- Sn2CGe (P-4m2): r2SCAN unit cell volume (Z = 1) 87.50 Å³
- EuCoGe3 (I4mm): N12 cell volume V (10 atoms) 173.8 Å³, volume per atom 17.38 Å³
- GeTiO4 (F-43m): r2SCAN unit cell volume (24 atoms) 546.5 Å³
- YBa2O3F (P4/nmm): r2SCAN conventional cell volume 260.5 Å³, number of atoms in the cell 14, volume per atom 18.61 Å³
- AlAu2 (Cmc2_1): rVV10 cell volume 217.8 Å³, number of atoms in the cell 12
- UTlBr4 (C2/c): r²SCAN+U unit cell volume 833.0 Å³, number of formula units Z 4
- Li5CuS3 (Amm2): HSE06 unit cell volume 250.7 Å³, number of formula units Z 2, volume per atom 13.93 Å³
- IrLiRb2O6 (Fm-3m): HSE06 unit cell volume (Z = 4) 564.9 Å³
- Sn2Ge4Se3Te3 (Cm): MACE-MPA-0 (machine-learned potential) unit-cell volume 667.2 Å³, number of atoms in the cell 24
- Rh5Cr2 (C2/c): r2SCAN volume of the unit cell 365.8 Å³, number of formula units Z 4
- Bi5MnZr8Hf2 (I422): r2SCAN unit cell volume (32 atoms) 729.0 Å³, volume per atom 22.78 Å³
- AlFeLa2O6 (R-3): PBEsol cell volume V (hexagonal axes) 323.7 Å³, number of formula units Z 3
- AlGaCu (F-43m): vdW-DF3-opt2 unit cell volume 188.6 Å³, number of formula units Z 4
- NbS (P-6m2): MACE-MPA-0 (machine-learned potential) cell volume V 30.99 Å³, number of atoms in the cell 2
- W3Pr2O12 (C2/c): r2SCAN unit-cell volume 1011 Å³, number of atoms in the cell 68
- IrRuP (Pnma): PBEsol unit cell volume (12 atoms) 161.8 Å³
- CsCl-type IrYb: N12 cell volume 35.55 Å³, number of formula units Z 1, volume per atom 17.77 Å³
- natrotantite (Ta4Na2O11): BLYP cell volume (hexagonal axes, 102 atoms) 1292 Å³
- LiNa2ICl4 (C2/m): r²SCAN+rVV10 cell volume 374.1 Å³, number of formula units Z 2
- SiO2 (silica) (Pna2_1): rigid-ion Morse (force field) (remark: doubtful) cell volume V (12 atoms) 181.5 Å³, volume per atom 15.13 Å³
- Cu2Ni4Co (C2/m): PET-OMat-S (machine-learned potential) unit-cell volume (Z = 2) 154.5 Å³
- HgAgKS2 (C2/m): PBEsol unit cell volume 525.5 Å³, number of formula units Z 4, volume per atom 26.28 Å³
- Nb2O3Se (P3m1): PBE+D3(BJ) volume of the conventional unit cell 84.66 Å³, number of formula units Z 1
- InGaF6 (R-3): PBEsol volume of the unit cell (hexagonal axes, 24 atoms) 316.3 Å³, volume per atom 13.18 Å³